When orthorhombic InSi2P in Pmn21 is calculated with a learned potential, harmonic, at constant volume, on a structure that the potential relaxed and DFT didn't, the harmonic heat capacity at 298 K by a learned potential is 84.0 J/(mol K).
We ran PET-MAD, harmonic, at constant volume, on a structure that the potential relaxed and DFT didn't on orthorhombic Ta4B3 in Cmcm and found that its harmonic heat capacity at 298 K by a learned potential is 136.5 J/(mol K).
We ran PET-OMat, harmonic, at constant volume, on a structure that the potential relaxed and DFT didn't on MoIrAl3 in Pnma and found that its harmonic heat capacity at 298 K by a learned potential is 111.0 J/(mol K).
When rhombohedral Sr2CuO2Cl in R-3m is calculated with a learned potential, harmonic, at constant volume, without any electrons' part, on a structure that the potential relaxed and DFT didn't, the harmonic heat capacity at 298 K by a learned potential is 130.8 J/(mol K).
We ran PET-MAD, harmonic, at constant volume, on a structure that the potential relaxed and DFT didn't on monoclinic Ba2GaO3 in Pc and found that its harmonic heat capacity at 298 K by a learned potential is 130.2 J/(mol K).
When cubic CaCu3Sn4O12 in Im-3 is calculated with a learned potential, harmonic, at constant volume, without any electrons' part, on a structure that the potential relaxed and DFT didn't, the harmonic heat capacity at 298 K by a learned potential is 378 J/(mol K).
When tetragonal Tl2In4GeSe8 in P4 is calculated with a learned potential, harmonic, at constant volume, on a structure that the potential relaxed and DFT didn't, the harmonic heat capacity at 298 K by a learned potential is 362 J/(mol K).
We ran PET-MAD, harmonic, at constant volume, on a structure that the potential relaxed and DFT didn't on monoclinic MgPdV2O6 in C2/m and found that its harmonic heat capacity at 298 K by a learned potential is 187 J/(mol K).
When orthorhombic TcNiSi2 in Ibam is calculated with PET-MAD, harmonic, at constant volume, on a structure that the potential relaxed and DFT didn't, the harmonic heat capacity at 298 K by a learned potential is 86.8 J/(mol K).
We ran a learned potential, harmonic, at constant volume, without any electrons' part, on a structure that the potential relaxed and DFT didn't on rhombohedral ZnO3H4 in R3 and found that its harmonic heat capacity at 298 K by a learned potential is 106.4 J/(mol K).
We ran a learned potential, harmonic, at constant volume, without any electrons' part, on a structure that the potential relaxed and DFT didn't on tetragonal Y2BC2 in I4/mmm and found that its harmonic heat capacity at 298 K by a learned potential is 92.0 J/(mol K).
When orthorhombic Hf3MoN6 in Ibca is calculated with PET-MAD, harmonic, at constant volume, on a structure that the potential relaxed and DFT didn't, the harmonic heat capacity at 298 K by a learned potential is 184 J/(mol K).
When CaMn2GeN4 in I-42m is calculated with PET-OMat, harmonic, at constant volume, on a structure that the potential relaxed and DFT didn't, the harmonic heat capacity at 298 K by a learned potential is 154.4 J/(mol K).
When BaMnSbSe4 in Pnnm is calculated with PET-OMat, harmonic, at constant volume, on a structure that the potential relaxed and DFT didn't, the harmonic heat capacity at 298 K by a learned potential is 169.4 J/(mol K).
We ran PET-MAD, harmonic, at constant volume, on a structure that the potential relaxed and DFT didn't on monoclinic Ag2Hg2GeO5 in C2 and found that its harmonic heat capacity at 298 K by a learned potential is 207 J/(mol K).
We ran PET-MAD, harmonic, at constant volume, on a structure that the potential relaxed and DFT didn't on VCuSi2 in P4/nmm and found that its harmonic heat capacity at 298 K by a learned potential is 86.4 J/(mol K).